Computed values

crystal	space group	theory	remark	unit cell volume (2 atoms) [Å³]
hcp Rh	P63/mmc	r2SCAN	doubtful	27.63